DFT results

| Crystal | Space group | Case | Theory | Result |
|---|---|---|---|---|
| ScCo2RhC | P4/mmm | - | r2SCAN | net magnetic moment μ 0.00 μ_B/atom |
| Ca5MgSe6 | C2/m | at 600 K | r2SCAN+rVV10 | median mean free path of heat-carrying phonons 18 nm; thermal-conductivity-weighted median phonon group velocity 2.6 km s⁻¹; median relaxation time of heat-carrying phonons 6.9 ps |
| rhombohedral magnesium titanium fluoride (MgTiF6) | R-3 | (01-12) slab, F termination above 2 F | r2SCAN | offset of occupied surface levels above the VB edge 0.20 eV; tensile surface stress τ averaged over in-plane directions 0.2 N/m |
| CrFe5 | Cmmm | - | r2SCAN | magnetization 1.70 T; spin polarization at E_F -5 % |
| tetragonal Mg-Ni-Ga compound MgNi12Ga3 | P4/mmm | - | r2SCAN | magnetization 0.27 T; spin polarization at E_F -59 % |
| orthorhombic Ba-Zn-Cd compound Ba4ZnCd | Cmmm | - | r2SCAN+SOC | DOS within ~0.4 eV of E_F 0.957 states/eV per atom |
| Zr2VFe3 | P63/mmc | - | r2SCAN + spin-orbit coupling | m_orb(V) for M ∥ a -0.026 μ_B |
| hexagonal Sc-Mn-Bi compound Sc6MnBi2 | P-62m | - | r2SCAN + spin-orbit coupling | magnetization due to electron spin 0.07 T |
| orthorhombic Mg-Ag-In compound Mg2Ag5In5 | Pmmm | - | r2SCAN | silver 4d occupation number per atom 9.8; centre of gravity of the occupied Ag 4d states with respect to the Fermi energy -5.38 eV; indium 5s occupation number per atom 1.3; centre of gravity of the occupied In 5s states with respect to the Fermi energy -5.93 eV; indium 5p occupation number per atom 2.6; centre of gravity of the occupied In 5p states with respect to the Fermi energy -3.26 eV |
| tetragonal Mo-Ga compound Mo2Ga5 | P4/mbm | - | r2SCAN | formation energy -0.12 eV/atom |
| monoclinic CeO5PTl | C2/c | - | HSE06 | calculated bandgap 3.00 eV |
| trigonal strontium magnesium copper phosphide (Sr3Mg2Cu2P4) | P-3m1 | temp. 600 K | r2SCAN | third-order force as a percentage of the second-order force for classical thermal displacements 27; four-phonon share of heat-carrying phonon scattering in per cent 12; percentage contribution of tunneling to thermal conductivity 9 |
| monoclinic lithium lanthanum titanium oxide (LiLa3Ti4O12) | Cm | - | r2SCAN+rVV10 | mean atomic volume 11.8 A^3/atom |
| KTlCuBr4 | P21/m | - | HSE06 | calculated min. direct gap 1.45 eV; calculated band gap with SOC 1.35 eV |
| triclinic AlGaMgSe3Te | P1 | electrons | HSE06 + spin-orbit coupling | highest power factor normalised by the relaxation time at 300 K 5.1 ×10¹⁰ W/(m K² s); highest power factor normalised by the relaxation time at 600 K 17 ×10¹⁰ W/(m K² s); highest power factor normalised by the relaxation time at 900 K 33 ×10¹⁰ W/(m K² s) |
| cubic gallium aluminum antimonide (GaAl3Sb4) | P-43m | antimony self-interstitial | r2SCAN+rVV10 with HSE06 band edges | no. of unpaired e⁻ (charge +1) 0.00; no. of unpaired e⁻ (charge 0) 1; no. of unpaired e⁻ (charge -1) 0.00 |